Simulation summary

Calculations on low-pressure Mg3BN3 with diffusion Monte Carlo on cohesion (with LDA's fixed nodes, against r²SCAN+rVV10) yield a DMC correction to the cohesive energy of -0.15 eV per atom. Calculations on AuAgSe4 (P2/c) with DFT-r2SCAN yield a one-dimensional r.m.s. amplitude of vibration of silver atoms at 0 K of 0.052 angstrom, a one-dimensional r.m.s. amplitude of vibration of gold atoms at 0 K of 0.035 angstrom and a one-dimensional r.m.s. amplitude of vibration of selenium atoms at 0 K of 0.045 angstrom. With r²SCAN with spin–orbit coupling, we obtain for n-type carriers in X1-Lu2SiO5 a highest power factor normalised by the relaxation time at 300 K of 2.8 ×10¹⁰ W/(m K² s), a highest power factor normalised by the relaxation time at 600 K of 7.5 ×10¹⁰ W/(m K² s) and a highest power factor normalised by the relaxation time at 900 K of 13 ×10¹⁰ W/(m K² s). Calculations on Sr2NiSn2 (C2/m) with DFT-r2SCAN yield an average Sr Bader charge of 1.32 e, an average Ni Bader charge of -0.71 e and an average Sn Bader charge of -0.97 e. Calculations on B2 CdTb with DFT-r2SCAN yield a N(E_F) of 1.09 per eV per atom. With WC, we obtain for RaBaTe6 (P-4) (remark: doubtful) a m_h* (harmonic average over directions) of 0.500 m_0. With r²SCAN+rVV10, we obtain for ZrRh3 (100) on a MoSi2 (001) substrate a work of separation of 5.52 J/m2, a minimum atom–atom distance between film and substrate of 2.22 angstrom and a contact potential difference (CPD) of 0.17 eV. With DFT-HSE06, we obtain for TlLiS (R-3m) a theoretical lowest direct bandgap of 2.31 eV.